Computed values

Formula, Space group, Method, Remark, Result
tetragonal Li2S, P4/nmm, r2SCAN, -, net moment per formula unit 0.00 μB
orthorhombic LaMgAl3O7, Cmm2, r2SCAN, -, net moment per formula unit 0.00 μB
triclinic Rb2Fe2SnSi5O16, P1, r2SCAN+U, -, magnetic moment 0.00 μB per formula unit
monoclinic V2O(PO4), C2/c, PBE0, -, magnetic moment per formula unit 1.00 μB
triclinic CaHg2B6O12, P-1, HSE06, -, total magnetic moment per formula unit 0.00 μ_B
hexagonal Ca2Cu2I, P-6m2, PBE, -, magnetic moment 0.00 μB per formula unit
hexagonal Rb6HgTe4, P6_3mc, r2SCAN+rVV10, -, total spin moment 0.00 μB/formula unit
double perovskite Ba2CuOsO6, -, OFR2, -, net moment per formula unit 1.90 μB
trigonal Sc2TeO6, P321, r2SCAN+rVV10, -, total spin moment 0.00 μB/formula unit
NaMo2O4, Fd-3m, SCAN, not the ground state, total spin moment 4.95 μB/formula unit
monoclinic NaAgFeCl5, C2/c, r2SCAN+U+rVV10, -, total magnetic moment 0.00 μB per formula unit
orthorhombic MnV2O5, Cmcm, r2SCAN+U+rVV10, -, magnetic moment per formula unit 0.00 μB